Computed values

At the r²SCAN+rVV10 level, CsLiZn12Al2 (space group Amm2) shows a magnetic moment per formula unit of 0.00 μB.
According to GGA-PBE, W3VS5Se3 (space group P3m1) (remark: another spin order may be lower) has a total spin moment of 0.78 μB per formula unit.
According to r²SCAN, kappa-Co3AlC (space group Pm-3m) has a magnetic moment of 2.87 μB per formula unit.
According to WC, pentavanadium trisilicide (space group P63/mcm) (remark: doubtful) has a total spin moment per formula unit of 0.00 μB.
At the r²SCAN level, TiAl3C3 (space group P63/mmc) shows a total spin moment of 0.00 μB/formula unit.
According to r²SCAN, K2Hf2Se5 (space group Cmc21) has a net magnetic moment of 0.00 μB/formula unit.
At the optB88-vdW level, BaVNiP2 (space group I-4m2) shows a magnetic moment per formula unit of 0.97 μB.
According to r²SCAN+rVV10, Zn2(PO4)(OH) (space group P-1) has a magnetic moment per formula unit of 0.00 μB.
At the r²SCAN level, CaZnSn2 (space group P21) shows a total spin moment of 0.00 μB per formula unit.
At the r²SCAN+rVV10 level, TlBi(IO3)4 (space group Cc) shows a total magnetic moment of 0.00 μB per formula unit.
At the r²SCAN+rVV10 level, IrNb3Mo2Te8 (space group P1) shows a net moment of 0.00 μB per formula unit.
According to r²SCAN, rock-salt BaTe (space group Fm-3m) has a magnetic moment of 0.00 μB per formula unit.
At the r²SCAN level, Sr2LaRuO6 (space group R-3) (remark: other calculations of this phase find no net moment) shows a total magnetic moment of 3.0 μB/formula unit.
At the r²SCAN level, dicalcium aluminate (space group Ima2) shows a total magnetic moment per formula unit of 0.00 μB.
At the r²SCAN level, AgGeTaO5 (space group C2/c) shows a magnetic moment of 0.00 μB/formula unit.
At the HSE level, CuGeAsTe (space group Pmn21) shows a magnetic moment of 0.00 μB/formula unit.
According to r²SCAN, ZrTi2N (space group C2/m) has a magnetic moment per formula unit of 0.00 μB.
At the r²SCAN level, Mg2ZnO3 (space group P4/mmm) shows a net magnetic moment of 0.00 μB/formula unit.
At the HSE level, Co5Al2 (space group R-3m) (remark: another spin order may be lower) shows a net moment of 8.74 μB per formula unit.
At the r²SCAN level, BaY2Mg2C3 (space group P21/m) (remark: the magnetic order is undecided) shows a magnetic moment of 0.11 μB/formula unit.
According to r²SCAN, K2PdTe2 (space group Immm) has a net magnetic moment of 0.00 μB/formula unit.
According to r²SCAN+U, NiAcO3 (space group Pm-3m) has a net moment of 1.0 μB per formula unit.
According to r²SCAN+U, vanadium monoxide (space group P63/mmc) has a net moment per formula unit of 0.00 μB.
According to HSE, Ba9Dy4Ga2O18 (space group P-3) (remark: 4f moments left out) has a total spin moment of 0.00 μB/formula unit.